Simulation summary

crystal & space group & method & result \\
\hline
Ba3Zn4Sn2 & C2/m, no. 12 & r2SCAN & energy of formation -0.47 eV per atom \\
C22H14F2 & P-1, no. 2 & HSE06 & calculated least direct gap 3.85 eV; calculated band gap with spin-orbit coupling 3.78 eV \\